hexagonal Co3U2Si in P6_3/mmc / r²SCAN / elastic stiffness C11 299 GPa / elastic stiffness C12 99.1 GPa / elastic stiffness C13 124 GPa / elastic stiffness C33 396 GPa / elastic stiffness C44 61.8 GPa
monoclinic TiBa2Se5 in P2_1/c / r2SCAN+rVV10 / elastic stiffness C44 22.8 GPa / elastic stiffness C55 21.9 GPa / elastic stiffness C66 29.5 GPa / elastic stiffness C15 -0.8 GPa / elastic stiffness C25 -0.3 GPa / elastic stiffness C35 0.9 GPa
Y2Au2Zn3 in C2/m / r²SCAN / elastic stiffness C11 136 GPa / elastic stiffness C12 83.9 GPa / elastic stiffness C13 69.6 GPa / elastic stiffness C22 148 GPa / elastic stiffness C23 69.0 GPa / elastic stiffness C33 129 GPa
tetragonal TiPtO4 in I4_1md / r²SCAN / elastic stiffness C11 474 GPa / elastic stiffness C12 35.9 GPa / elastic stiffness C13 201 GPa / elastic stiffness C33 441 GPa / elastic stiffness C44 105 GPa / elastic stiffness C66 25.0 GPa